First-principles data

* amorphous B56La37Si7 oxynitride with 30% N: r²SCAN+rVV10 (remark: a learned potential made the glass) vibrational entropy at 300 K 2.09 k_B per atom, zero-point vibrational energy (ZPVE) 99.7 meV/atom
* amorphous Ge35Sb8Se57: r²SCAN+rVV10 (remark: a learned potential made the glass) vibrational entropy at 300 K 4.94 k_B per atom, zero-point vibrational energy (ZPVE) 25.9 meV/atom
* (ZnO)$_{0.67}$(WO$_3$)$_{0.2}$(GeO$_2$)$_{0.13}$ glass: r²SCAN+rVV10 (remark: a learned potential made the glass) vibrational entropy at 300 K 2.71 k_B per atom, zero-point vibrational energy (ZPVE) 66.3 meV/atom
* Si$_{0.61}$Y$_{0.39}$O$_{1.078}$N$_{0.484}$ glass: r²SCAN+rVV10 (remark: a learned potential made the glass) vibrational entropy at 300 K 1.90 k_B per atom, zero-point vibrational energy (ZPVE) 90.0 meV/atom
* Si$_{0.69}$Zr$_{0.18}$Al$_{0.13}$O$_{0.63}$N$_{0.87}$ glass: r²SCAN+rVV10 (remark: a learned potential made the glass) vibrational entropy at 300 K 1.53 k_B per atom, zero-point vibrational energy (ZPVE) 100 meV/atom
* Ge$_{38}$Sb$_{25}$Se$_{37}$ glass (at.%): r²SCAN+rVV10 (remark: a learned potential made the glass) vibrational entropy at 300 K 4.98 k_B per atom, zero-point vibrational energy (ZPVE) 25.0 meV/atom
* amorphous Al58Ti42 oxide: r²SCAN+rVV10 (remark: a learned potential made the glass) vibrational entropy at 300 K 1.77 k_B per atom, zero-point vibrational energy (ZPVE) 83.9 meV/atom
* (SiO$_2$)$_{0.477}$(MgO)$_{0.36}$(Al$_2$O$_3$)$_{0.163}$ glass: r²SCAN+rVV10 (remark: a learned potential made the glass) vibrational entropy at 300 K 1.73 k_B per atom, zero-point vibrational energy (ZPVE) 92.9 meV/atom
* Si$_{46}$C$_{54}$ glass (at.%, 2.310 g/cm3): r²SCAN+rVV10 (remark: a learned potential made the glass) vibrational entropy at 300 K 1.36 k_B per atom, zero-point vibrational energy (ZPVE) 98.4 meV/atom
* (TiO$_2$)$_{0.67}$(WO$_3$)$_{0.24}$(SiO$_2$)$_{0.09}$ glass: r²SCAN+rVV10 (remark: a learned potential made the glass) vibrational entropy at 300 K 2.19 k_B per atom, zero-point vibrational energy (ZPVE) 77.5 meV/atom
* (SiO$_2$)$_{0.682}$(Nb$_2$O$_5$)$_{0.176}$(ZrO$_2$)$_{0.082}$(TiO$_2$)$_{0.059}$ glass: r²SCAN+rVV10 (remark: a learned potential made the glass) vibrational entropy at 300 K 1.97 k_B per atom, zero-point vibrational energy (ZPVE) 90.1 meV/atom
* Ge$_{15}$Te$_{18}$Se$_{67}$ glass (at.%): r²SCAN+rVV10 (remark: a learned potential made the glass) vibrational entropy at 300 K 5.26 k_B per atom, zero-point vibrational energy (ZPVE) 24.8 meV/atom
* amorphous Ta89Hf11 oxide: r²SCAN+rVV10 (remark: a learned potential made the glass) vibrational entropy at 300 K 2.48 k_B per atom, zero-point vibrational energy (ZPVE) 71.3 meV/atom
* (BaO)$_{0.33}$(SiO$_2$)$_{0.33}$(ZrO$_2$)$_{0.242}$(La$_2$O$_3$)$_{0.099}$ glass: r²SCAN+rVV10 (remark: a learned potential made the glass) vibrational entropy at 300 K 2.67 k_B per atom, zero-point vibrational energy (ZPVE) 69.9 meV/atom
* amorphous Al50Hf50 oxynitride with 50% N: r²SCAN+rVV10 (remark: a learned potential made the glass) vibrational entropy at 300 K 2.06 k_B per atom, zero-point vibrational energy (ZPVE) 79.3 meV/atom
* (TiO$_2$)$_{0.837}$(Ta$_2$O$_5$)$_{0.122}$(Lu$_2$O$_3$)$_{0.041}$ glass: r²SCAN+rVV10 (remark: a learned potential made the glass) vibrational entropy at 300 K 2.18 k_B per atom, zero-point vibrational energy (ZPVE) 73.4 meV/atom